orthorhombic Zr2NiSi (space group Amm2, #38) by r2SCAN -> unit cell volume (8 atoms) 139.4 Å³